compound	symmetry	functional	cell volume [Å³]	number of formula units Z	volume per atom [Å³]
MgLi2O2	Pbcn	DFT (r2SCAN)	190.4	4	9.520